Calculated properties

DFT-r2SCAN run on Nb4AuSnB2 (P-6m2) finished: density of electronic states at εF = 0.46 per eV per atom
DFT-r2SCAN run on ZrPdAl (Cmcm) finished: plasma frequency = 4.55 eV, Fermi velocity vF (rms) = 4.52 ×10⁵ m/s, product of resistivity and mean free path = 12.2 ×10⁻¹⁶ Ω m², ωp,min = 3.96 eV, maximum plasma frequency = 5.34 eV, ρλ along the most favorable axis = 9.59 ×10⁻¹⁶ Ω m²
r2SCAN+rVV10 run on La4BiSeS2 (P2/m) finished: (ρλ)_max (worst transport axis) = 38.0 ×10⁻¹⁶ Ω m²
DFT-r2SCAN run on YAg2Zn9 (R-3m) finished: shortest Zn–Zn distance = 2.49 Å, first-neighbor distance r(Ag–Zn) = 2.87 Å, first-neighbor distance r(Y–Zn) = 2.98 Å
DFT-r2SCAN run on ZrTi2Se4 (C2/m) finished: average net Bader charge per Zr atom = 1.73 e, average net Bader charge per Ti atom = 1.48 e, average net Bader charge per Se atom = -1.17 e
DFT-HSE06 run on KMn(HCO2)3 (C2/c) finished: calculated VBM–CBM gap = 5.10 eV
DFT-HSE06 run on Gd2HgO4 (C2/m) (remark: the magnetic order is undecided) finished: maximum magnetic moment on an individual atom = 6.86 μ_B, Js = 0.00 T, ferromagnetic stabilization energy relative to the lowest competing magnetic order = -2 meV per magnetic atom
DFT-r2SCAN run on SrRh2Ge2 (I4/mmm) (remark: without LO-TO splitting) finished: highest phonon wavenumber at q = 0 (without LO–TO splitting) = 258 cm⁻¹
DFT-r2SCAN run on Rh5Sn2Ge (Pbam) finished: (ρλ)_max (worst transport axis) = 24.9 ×10⁻¹⁶ Ω m²
DFT-r2SCAN run on CaLa2Al (P4/mmm) finished: zz component of the Al electric-field-gradient tensor in its principal axis system = -1.92 ×10²¹ V/m², Al quadrupolar coupling magnitude = 6.79 MHz
r2SCAN+rVV10 run on K3MgCl5 (I4/mcm) finished: CBM effective mass = 0.44 mₑ
r2SCAN+rVV10 shifted to the HSE06 gap run on Ba5Ge2Te2 (Cmce) finished: refractive index n (λ → ∞) = 3.24, optical dielectric constant = 10.5, real refractive index (589 nm) = 3.43, birefringence Δn at long wavelengths = 0.274, birefringence at 589 nm = 0.350, direct absorption onset at α = 1 μm⁻¹ = 0.81 eV
DFT-r2SCAN run on Ba2Ag4InSn3 (P-4m2) (remark: metallic, and in good metals electrons carry most of the heat) finished: Pugh ratio (K/G) = 2.53, longitudinal sound velocity = 3.34 km/s, transverse speed of sound = 1.70 km/s, average sound velocity = 1.90 km/s, θD = 189 K, glass limit of κ_lat = 0.42 W/mK
r2SCAN with HSE06 band edges run on Sc2Se2S (C2/m), missing scandium atom (v_Sc), site 2d at 0 0.5 0.5, in the growth that favours it most (remark: further charges may be stable) finished: E_form (EF at midgap) = 1.26 eV
DFT-PBEsol run on Sr3Cu8Sn4 (P6_3mc) finished: total magnetic moment per atom = 0.00 Bohr magnetons per atom
r2SCAN+rVV10 run on BiSbS3 (C2/m) finished: mean Bi Bader volume = 22.6 Å^3, mean Sb Bader volume = 22.5 Å^3, mean S Bader volume = 27.5 Å^3
r2SCAN+rVV10 run on CsUTe2Cl (P2_1/m) finished: first-neighbor distance r(U–Cl) = 2.62 Å, first-neighbor distance r(U–Te) = 3.01 Å, first-neighbor distance r(Cs–Cl) = 3.36 Å
r2SCAN + SOC run on In2Te3 (Cc) (remark: The undoped crystal's own electrons and holes change the coefficient by 10 μV/K or more up to 10¹⁸ per cm³ at 900 K, and the second set's often at heavier doping and lower temperature too. Those values hang on the gap, and on giving electrons and holes the same relaxation time. r2SCAN usually makes a gap too narrow. HSE06 gives these bands a gap of 1.03 eV) finished: intrinsic thermopower at 600 K = -358 μV/K, intrinsic thermopower at 900 K = -238 μV/K
r2SCAN+rVV10 with HSE06 band edges run on rock-salt strontium sulphide (Fm-3m), barium incorporated on the strontium sublattice (Ba_Sr), in the growth that favours it most finished: charge-state 0 formation energy (EF at the VB maximum) = 0.32 eV
BEEF-vdW run on LuSc2InN (P4/mmm) finished: enthalpy of formation = -1.02 eV per atom
HSE06+D3(BJ) run on C5H5Br5 (P2_1/c), at 2 GPa finished: calculated smallest valence-to-conduction band gap at the same k-point = 4.819 eV
DFT-r2SCAN run on Ho2Ni2In (Cmmm), (110) surface, ending in Ho over Ni finished: mean of the two principal surface stresses (tension positive) = 1.5 N/m
HSE06 + SOC run on Sn6SiO8 (F-43m), n-type carriers finished: max. power factor/τ (T = 300 K) = 11 ×10¹⁰ W/(m K² s), max. power factor/τ (T = 600 K) = 28 ×10¹⁰ W/(m K² s), max. power factor/τ (T = 900 K) = 41 ×10¹⁰ W/(m K² s)
DFT-HSE06 run on W3V2C5 (P-6m2) finished: lowest zone-centre optic mode frequency (negative when imaginary) = 76.84 cm⁻¹